{"formula": "monoclinic Sn₂GeCSi₈", "sg": "No. 8", "xc": "r²SCAN", "unit-cell volume [Å³]": 524.3, "number of atoms in the cell": 24, "volume per atom [Å³]": 21.84}
{"formula": "RhAs3", "sg": "Im-3", "xc": "BLYP", "unit-cell volume (32 atoms) [Å³]": 667.8}
{"formula": "monoclinic PbSn₅Se₆", "sg": "No. 12", "xc": "PET-MAD-S 1.6 (machine-learned potential)", "unit-cell volume [Å³]": 667.1, "number of formula units Z": 2}
{"formula": "Fr2Na3LiP2", "sg": "Pm", "xc": "HSE06", "unit-cell volume [Å³]": 249.1, "number of formula units Z": 1}
{"formula": "orthorhombic CuIn₂TiO₆", "sg": "No. 51", "xc": "r²SCAN+U", "unit-cell volume (Z = 2) [Å³]": 235.8, "volume per atom [Å³]": 11.79}
{"formula": "ZrIr2Ga", "sg": "P4/mmm", "xc": "vdW-DF2", "unit-cell volume (4 atoms) [Å³]": 69.72}
{"formula": "trigonal DyErAg₂O₄", "sg": "No. 164", "xc": "r²SCAN", "unit-cell volume (Z = 1) [Å³]": 129.7}
{"formula": "trigonal Ba₂CoZnO₂Se₂", "sg": "No. 156", "xc": "HSE06", "remark": "not the ground state", "unit-cell volume (Z = 1) [Å³]": 184.0}
{"formula": "orthorhombic TaW₂", "sg": "No. 63", "xc": "HSEsol+SOC", "unit-cell volume [Å³]": 193.9, "number of atoms in the cell": 12}
{"formula": "rhombohedral CaSiH", "sg": "No. 166", "xc": "r²SCAN", "unit-cell volume (hexagonal axes) [Å³]": 320.8, "number of atoms in the cell": 18}
{"formula": "orthorhombic Zr₂P₂Te", "sg": "No. 71", "xc": "PET-OMat-S (machine-learned potential)", "unit-cell volume [Å³]": 253.1, "number of atoms in the cell": 10, "volume per atom [Å³]": 25.31}
{"formula": "orthorhombic CsRbPb₂Cl₃IBr₂", "sg": "No. 25", "xc": "PBEsol", "unit-cell volume [Å³]": 392.3, "number of formula units Z": 1, "volume per atom [Å³]": 39.23}
{"formula": "trigonal PbCdSSe", "sg": "No. 156", "xc": "PBE", "unit-cell volume [Å³]": 101.8, "number of atoms in the cell": 4}
{"formula": "orthorhombic Cr₃Rh₇", "sg": "No. 38", "xc": "r²SCAN", "unit-cell volume (Z = 2) [Å³]": 270.4}
{"formula": "CrIrNi", "sg": "P21/m", "xc": "PBEsol", "unit-cell volume (Z = 2) [Å³]": 71.22, "volume per atom [Å³]": 11.87}
{"formula": "tetragonal CsInO₂", "sg": "No. 122", "xc": "r²SCAN", "unit-cell volume (Z = 4) [Å³]": 336.2}
{"formula": "cubic Ni₂ZnGe", "sg": "No. 225", "xc": "r²SCAN", "unit-cell volume (Z = 4) [Å³]": 188.8}
{"formula": "monoclinic Ca₄TaNbAs₆", "sg": "No. 5", "xc": "PBEsol", "unit-cell volume (24 atoms) [Å³]": 655.7}
{"formula": "wurtzite HgS", "xc": "r²SCAN", "unit-cell volume [Å³]": 104.8, "number of formula units Z": 2}
{"formula": "tetragonal CuIn", "sg": "No. 123", "xc": "SevenNet-0 (machine-learned potential)", "remark": "doubtful: it relaxed to a cell whose proportions differ from the given one's by over 8%", "unit-cell volume (Z = 1) [Å³]": 35.39}
{"formula": "monoclinic Y₂HgZrO₆", "sg": "No. 14", "xc": "MACE-MPA-0+D3(BJ) (machine-learned potential)", "unit-cell volume [Å³]": 294.1, "number of formula units Z": 2}
{"formula": "hexagonal ZrSeTe", "sg": "No. 186", "xc": "rVV10", "unit-cell volume (Z = 2) [Å³]": 174.2}
{"formula": "orthorhombic Sc₂Se₂Te", "sg": "No. 71", "xc": "PET-OMAD-S (machine-learned potential)", "unit-cell volume [Å³]": 257.5, "number of atoms in the cell": 10}
{"formula": "PuPd2Si2", "sg": "I4/mmm", "xc": "r²SCAN", "unit-cell volume (Z = 2) [Å³]": 172.6}